## CaMg(TeO₃)₂ (P2₁/c, #14)
a fit to the RPA's screening (on r2SCAN's bands) results
inverse range of the screening: 1.38 Å⁻¹

## ordered Sn₀.₀₆₂₅Si₀.₉₃₇₅S₂ (I-4, #82)
a fit to the RPA's screening (on r2SCAN's bands) results
inverse range of the screening: 1.21 Å⁻¹